DFT results

* La3Si2O8F (space group C2/c, monoclinic), 300 K: r2SCAN cubic forces at classical thermal displacements percent of harmonic 14, four phonon percent of heat carrying phonons scattering 9, tunnelling percent of conductivity 19
* LaRh2SnP (space group P4/nmm, tetragonal): r2SCAN mean interband ε2 from 800 to 2500 nm 29
* LaAlSn (space group I41md, tetragonal), neutral Sn vacancy (V_{Sn}), under tin-rich conditions: r2SCAN unrelaxed formation energy 2.46 eV
* In2TeS (space group P1): rVV10 volume 29.9 Å³ per atom
* SmNi4Sn2 (space group I4/mcm, tetragonal): r2SCAN states at the Fermi level per eV per atom of its element (Sm 5d) 0.70, states at the Fermi level per eV per atom of its element (Ni 3d) 0.57, states at the Fermi level per eV per atom of its element (Sn 5s) 0.036, states at the Fermi level per eV per atom of its element (Sn 5p) 0.35
* SrRh6Sn6 (space group Immm, orthorhombic): r2SCAN elastic constant (C44) 61.7 GPa, elastic constant (C55) 80.0 GPa, elastic constant (C66) 59.2 GPa
* scheelite-type LuVO4, +1.6% biaxial strain parallel to (001): PBEsol energy relative to the unstrained cell 4.885 meV/atom, mean in-plane stress, positive in tension 4.514 GPa
* CaYPS (space group R3m, rhombohedral): r2SCAN bulk over shear modulus 1.41, longitudinal sound speed 6.34 km/s, transverse sound speed 3.83 km/s, mean sound speed 4.24 km/s, Debye temperature 441 K, minimum lattice thermal conductivity 0.95 W/(m K)
* Fr2HoAgBr6 (space group Fm-3m, cubic): r2SCAN+rVV10 shifted to the HSE06 gap onset of direct absorption at 10 per μm 5.07 eV, direct absorption at 589 nm 0.00 per μm, efficiency of an ideal solar cell 0.5 μm thick by direct absorption 0.0 %
* Rb2LiBiF6 (space group Fm-3m, cubic): r2SCAN mean Bader charge (Rb) 0.90 e, mean Bader charge (Li) 0.93 e, mean Bader charge (Bi) 2.18 e, mean Bader charge (F) -0.82 e
* Ca2AlRuO6 (space group C2/m, monoclinic): r2SCAN and HSE06 electronic permittivity 5.16, ionic permittivity 17.1, refractive index 2.27, birefringence 0.016, reflectance below the gap 0.151, electronic polarisability 14.9 Å³ per formula unit
* AlSb (space group P63mc, hexagonal): perturbation theory (r2SCAN) electronic permittivity, as AMSET was given it 10.2